Compound, Space group, Case, Method, Remark, Result
V3Ag2SbS6, P31m, "Cl substituting for S (3-fold site), 1 in 18", DFT-PBEsol, -, substitutional energy 0.06 eV
Cu₂InRh, P4/mmm, under uniaxial strain of +1.2% in the [001] direction, hybrid DFT (HSE06), -, density of states within about 0.2 eV of the Fermi energy 0.184 states/eV per atom; mean carrier speed at the Fermi energy 8.027 10⁵ m/s; elastic strain energy 0.744 meV atom⁻¹; longitudinal stress in uniaxial tension (+) or compression (−) 1.611 GPa
BiGeLaMgO₆, R3, -, r2SCAN+U, -, net spin moment 0.00 μB per atom
Ca₂Ge₃O₈, C2/m, temperature: 300, hybrid DFT (HSE06), -, c-axis lattice thermal conductivity at 300 K from the Boltzmann transport equation with HSE06 9.77 W/(m·K)
NpS, Fm-3m, "(001) surface, 8.1 Å film", DFT (LDA), doubtful: the cell isn't fully relaxed, E_surf 1.26 J/m2
Ti3AgCu4, Pmm2, -, v2-sregTM, -, density of states within about 0.4 eV of the Fermi energy 0.803 states/eV per atom
ThOTe (thorium oxide telluride), P4/nmm, -, r2SCAN shifted to the HSE06 gap, -, calculated blueshift of the absorption onset from the bandgap 0.25 eV; direct absorption onset at α = 10 μm⁻¹ 2.56 eV; α_direct at λ = 589 nm 7.2 per μm; ideal solar cell efficiency for a 0.5 μm thick absorber with direct absorption only 24.4 %
Os₂Ru₂Sn₂TaY, P-4m2, -, DFT (r2SCAN), -, shear modulus μ 113 GPa; modulus of elasticity 286 GPa
Nb₂Pd, Fmmm, -0.5% (100) biaxial strain, HSE12s, -, lowest optical-branch frequency at the BZ center (negative for an imaginary mode) 86.03 cm-1
"amorphous germanium-selenium-sulfur (50 at.% Ge, 25 at.% Se and 25 at.% S)", -, -, r2SCAN+rVV10, a learned potential made the glass, Born effective charge averaged over Ge atoms 2.00 e; Born effective charge averaged over S atoms -2.14 e; Born effective charge averaged over Se atoms -1.86 e
Ba2ZrSnO6, Fm-3m, holes, HSE06 with spin–orbit coupling, -, peak thermoelectric power factor per relaxation time at 300 K 35 ×10¹⁰ W/(m K² s); peak thermoelectric power factor per relaxation time at 600 K 62 ×10¹⁰ W/(m K² s); peak thermoelectric power factor per relaxation time at 900 K 76 ×10¹⁰ W/(m K² s)
C₁₂H₁₀O₂S₂, P2₁/c, -, hybrid DFT (HSE06), -, calculated direct band gap 3.87 eV; calculated Eg (with SOC) 3.80 eV
CSbY₂, R-3m, -, DFT (r2SCAN), -, bare Drude plasma energy 4.48 eV; minimum Drude plasma frequency over polarization directions 0.93 eV; position of the lowest plasmon resonance 15.63 eV; solar absorptance at zero transmittance 47 %; hyperbolic bandwidth 0.70 eV
Ag2CuAsO4, P1, -, DFT (r2SCAN), -, formation energy per atom -0.76 eV atom⁻¹
P63mc CdS(10-10) on Fm-3m CaO(100), -, -, r2SCAN+rVV10 with HSE06 band edges, -, valence band offset of the film with respect to the substrate 0.378 eV; conduction band offset of the film with respect to the substrate -2.74 eV
HgRb₆S₄, P6₃mc, -, r2SCAN+rVV10, -, rms displacement of Rb along c at 298 K 0.172 Å; square root of the mean-square displacement (MSD) of Rb along an axis normal to c at 298 K 0.157 Å; rms displacement of Hg along c at 298 K 0.150 Å; square root of the mean-square displacement (MSD) of Hg along an axis normal to c at 298 K 0.131 Å; rms displacement of S along c at 298 K 0.150 Å; square root of the mean-square displacement (MSD) of S along an axis normal to c at 298 K 0.138 Å
Pd5Pt5In2, C2/m, -, DFT (r2SCAN), -, N(EF) 0.84 per eV per atom
Ba₂GeRh₃, R-3m, -, DFT (r2SCAN), -, 400–700 nm absorption cross section per volume of a sphere in water in the small-particle limit 18 μm²/μm³; 700–1350 nm absorption cross section per volume of a sphere in water in the small-particle limit 5.0 μm²/μm³
Fe₃Ge₂V₂, R3m, -, DFT (r2SCAN), -, wavenumber ν̃ of the most intense IR line 264 cm-1; integrated intensity of the strongest infrared absorption band 3772 km/mol; sum of IR intensities 13858 km/mol; highest longitudinal-optic (LO) polar mode frequency 398 cm-1
Mg₄SeTe₃, P-4m2, holes, r2SCAN with spin–orbit coupling, -, peak thermoelectric power factor per relaxation time at 300 K 7.2 ×10¹⁰ W/(m K² s); peak thermoelectric power factor per relaxation time at 600 K 22 ×10¹⁰ W/(m K² s); peak thermoelectric power factor per relaxation time at 900 K 39 ×10¹⁰ W/(m K² s)
NaO₈PuW₂, I-4, -, r2SCAN+U, -, formation energy per atom -2.60 eV atom⁻¹
CaIr₄Y, F-43m, "Sr at the Y position, on 1 of 4 sublattice sites", DFT-PBEsol, -, substitutional energy 1.72 eV
Cd₂Hg₂Se₅Zn, I-4m2, -, the Wannier-Mott model (on r2SCAN's masses and permittivity), by the Wannier-Mott model, lowest singlet exciton binding energy based on G0W0 quasiparticle energies 0.0055 eV
F₂GaMoO, P4/mmm, -, DFT-PBEsol, doubtful, largest local magnetic moment (spin contribution) 0.307 Bohr magnetons